Task: estimate the optB86b-vdW result for tetragonal CaMnP2W (space group I-4m2, no. 119) (remark: another spin order may be lower).
Answer: total spin moment 2.23 μB/formula unit

Q: What does WC give for Heusler MnRh2Sn (space group Fm-3m, no. 225) (remark: other calculations of this phase find no net moment)?
A: The total magnetic moment is 4.72 μB/formula unit.

Task: estimate the r2SCAN result for cubic CHfTi (space group F-43m, no. 216).
Answer: net magnetic moment 0.00 μB/formula unit

Q: What does r2SCAN give for hexagonal InY2 (space group P63/mmc, no. 194) (remark: the magnetic order is undecided)?
A: The total magnetic moment per formula unit is 0.00 μB.

Task: estimate the LAK result for Co2MnGe (space group Fm-3m).
Answer: total magnetic moment per formula unit 5.2 μB

Task: estimate the r²SCAN+rVV10 result for TlNi3S3 (space group R-3).
Answer: net magnetic moment 0.00 μB/formula unit

Task: estimate the HISS result for monoclinic Au4Cr (space group C2/m, no. 12).
Answer: magnetic moment per formula unit 0.00 μB

Task: estimate the LDA result for tetragonal C2CaCoCr (space group I-4m2, no. 119).
Answer: magnetic moment per formula unit 0.00 μB